Formula, Space group, Theory, Remark, Result
Ga3Te2S, Cm, "the study of doping limits (r2SCAN+rVV10, against HSE06's band edges)", -, p-type doping limit above the VBM -0.85 eV
CaMoN3, C2/m, r2SCAN with spin–orbit coupling, "The undoped crystal's own electrons and holes change the coefficient by 10 μV/K or more up to 10¹⁹ per cm³ at 900 K, and the second set's often at heavier doping and lower temperature too. Those values hang on the gap, and on giving electrons and holes the same relaxation time. r2SCAN usually makes a gap too narrow. HSE06 gives these bands a gap of 1.73 eV", electrical conductivity per relaxation time σ/τ of the undoped material in its most conductive direction at 600 K 0.00062 ×10¹⁸ per Ω m s; electrical conductivity per relaxation time σ/τ of the undoped material in its most conductive direction at 900 K 0.036 ×10¹⁸ per Ω m s; undoped conductivity-to-relaxation-time ratio in the second most conductive principal direction at 600 K 0.00039 ×10¹⁸ per Ω m s; undoped conductivity-to-relaxation-time ratio in the second most conductive principal direction at 900 K 0.025 ×10¹⁸ per Ω m s; undoped electrical conductivity over relaxation time along the third principal axis at 600 K 7.3e-05 ×10¹⁸ per Ω m s; undoped electrical conductivity over relaxation time along the third principal axis at 900 K 0.0039 ×10¹⁸ per Ω m s